Calculated properties

hybrid DFT (HSE06) gives La$_2$SeS$_2$ (space group Pnma) a conventional cell volume (Z = 4) of 526.2 Å³. DFT (r2SCAN) predicts that Zr2TaC2N (space group P-3m1) has a conventional cell volume of 72.18 Å³ and a number of formula units Z of 1. DFT (r2SCAN) gives Mo$_4$TiGe$_3$ (space group I4/mmm) a conventional cell volume of 243.3 Å³ and a number of atoms in the cell of 16. DFT (LDA) gives Be$_2$Pt$_2$Ca (space group I4/mmm) a conventional cell volume (Z = 2) of 147.1 Å³. r2SCAN-L predicts that ScLaP (space group I4/mmm) (remark: doubtful: the cell isn't fully relaxed) has a conventional cell volume (Z = 4) of 281.6 Å³ and a volume per atom of 23.47 Å³. MACE-MPA-0+D3(BJ) (machine-learned potential) predicts that HfSnS2Se2 (space group P2/m) has a conventional cell volume of 142.2 Å³ and a number of atoms in the cell of 6. PET-MAD-S 1.6 (machine-learned potential) predicts that Zn$_3$CdBe$_4$Te$_8$ (space group P3m1) has a conventional cell volume of 421.9 Å³ and a number of formula units Z of 1. hybrid DFT (HSE06) predicts that ScSiNO$_2$ (space group Imma) has a conventional cell volume of 176.0 Å³ and a number of atoms in the cell of 20.